DFT results

Task: estimate the PBEsol+SOC result for cubic intermetallic TaRu₃ in Pm3̄m, no. 221.
Answer: formation energy from the elements -0.2 eV/atom

Q: What does r2SCAN meta-GGA give for monoclinic intermetallic Sr₂ZnGa₃ in Cm, no. 8?
A: The R(450 nm) is 57 %, the R(550 nm) is 59 %, the R(633 nm) is 52 % and the R(650 nm) is 53 %.

Task: estimate the DFT (PBEsol) result for orthorhombic intermetallic MoNi₅ in Cmmm, no. 65.
Answer: formation energy from the elements -0.1 eV/atom

Q: What does DFT (PBEsol) give for Cu2Zn4AlSi in P-6m2?
A: The formation energy from the elements is 0.0 eV/atom.

Task: estimate the r2SCAN meta-GGA result for tetragonal intermetallic Sc₃Ag₂Al in P4/mmm, no. 123.
Answer: R(450 nm) 45 %, R(550 nm) 51 %, R(633 nm) 56 % and R(650 nm) 56 %

Q: What does r2SCAN+U give for orthorhombic calcium magnesium nickel oxide CaMg₁₄NiO₁₆ in Pmmm, no. 47?
A: The stiffness matrix element C44 is 142 GPa, the stiffness matrix element C55 is 139 GPa and the stiffness matrix element C66 is 140 GPa.

Task: estimate the HSE06 hybrid DFT result for triclinic C₁₆H₁₄O₇ in P1̄, no. 2.
Answer: calculated E_g 2.6 eV

Q: What does DFT (PBEsol) give for L10-ordered MnGa?
A: The current-weighted MFP at 300 K is 8.7 nm and the unsigned degree of spin polarization of the electric current is 0.0 %.

Q: What does r2SCAN+rVV10 give for R-3m GeSb2Te4(0001) on P63/mmc BN(0001)?
A: The interface separation energy is 0.28 J m⁻², the minimum distance across the interface d_min is 3.82 Å and the interfacial dipole energy is 0.26 eV.

Q: What does r2SCAN+rVV10 give for hexagonal dysprosium antimonide Dy₅Sb₃ in P6₃/mcm, no. 193?
A: The M_tot (excl. 4f) is 0.00 μB per formula unit.

Task: estimate the r2SCAN meta-GGA result for rhombohedral copper(III) fluoride (CuF₃) in R3̄c, no. 167.
Answer: effective mass of electrons in the (001) plane 6.0 m0 and conduction-band effective mass along c 2.5 m0

Task: estimate the PBEsol+DMFT result for tetragonal barium magnesium cobalt phosphide BaMgCo₅P₂ in P4/mmm, no. 123.
Answer: calculated E_g 0.0 eV

Task: estimate the r2SCAN meta-GGA result for tetragonal intermetallic ScRu₂Sn in P4/mmm, no. 123.
Answer: rigidity modulus 89.6 GPa, elastic modulus 231 GPa, negative ratio of transverse to axial strain 0.29, crystal density 9.39 g/cc, bulk modulus B 184 GPa and A^U 0.05

Task: estimate the r2SCAN + SOC result for VCoPt2 in P4/mmm.
Answer: anisotropy constant K -1.93 MJ/m³ and magnetocrystalline energy -0.33 meV per magnetic atom

Q: What does HSE06 hybrid DFT give for HgCrSeO6 in C2?
A: The calculated minimum direct band gap is 2.39 eV and the calculated E_g^SOC is 2.38 eV.

Q: What does r2SCAN meta-GGA give for monoclinic cesium neodymium tetraphosphate (CsNdP₄O₁₂) in P2₁, no. 4?
A: The total (electronic + ionic) dielectric constant is 6.

Q: What does r2SCAN + SOC give for p-type carriers in tetragonal Zn₂GeS₄ in I4̄2m, no. 121?
A: The max. power factor/τ (T = 300 K) is 33 ×10¹⁰ W/(m K² s), the max. power factor/τ (T = 600 K) is 59 ×10¹⁰ W/(m K² s) and the max. power factor/τ (T = 900 K) is 67 ×10¹⁰ W/(m K² s).

Q: What does r2SCAN meta-GGA give for orthorhombic yttrium oxyborate (Y₃BO₆) in Cmc2₁, no. 36 (remark: without LO-TO splitting)?
A: The highest Γ-point phonon frequency is 860 cm^-1.

Q: What does r2SCAN meta-GGA give for monoclinic intermetallic FeNi₄Cu₂ in C2/m, no. 12 (remark: metallic, and in good metals electrons carry most of the heat)?
A: The ratio of bulk modulus to shear modulus is 2.44, the longitudinal elastic wave velocity (v_l) is 5.78 km/s, the transverse wave speed c_T is 2.97 km/s, the Debye velocity is 3.33 km/s, the Debye temperature T_D is 446 K and the minimum phonon thermal conductivity is 1.3 W/mK.

Q: What does r2SCAN meta-GGA give for rhombohedral sodium lithium plutonium sulfide Na₃LiPu₃S₈ in R3̄m, no. 166?
A: The effective mass of electrons in the (001) plane is 16 m0.

Task: estimate the HSE06 hybrid DFT result for the monoclinic Ag₂Cr₂GeS₆(010) surface in C2/m, no. 12 (terminated by AgCr over 2 S, from the bulk band edges).
Answer: VBM depth below vacuum 6.3 eV

Q: What does r2SCAN meta-GGA give for VCoNi in Cmcm?
A: The R(450 nm) is 62 %, the R(550 nm) is 64 %, the R(633 nm) is 63 % and the R(650 nm) is 63 %.

Task: estimate the r2SCAN+U result for Cs3SrPu2Br9 in P-3m1.
Answer: V_zz(Sr) -0.24 ×10²¹ V/m², asymmetry parameter of the electric field gradient at Sr 0.00, modulus of the strontium nuclear quadrupole coupling e²Qq/h 1.76 MHz and max. NQR freq. (Sr) 0.293 MHz

Q: What does DFT (PBEsol) give for a substitutional Sc impurity at the Pt site in L12 TiPt₃ (dopant: Sc, 16.7%)?
A: The electronic DOS in a window of about ±0.4 eV centered on the Fermi energy is 0.822 states/eV per atom.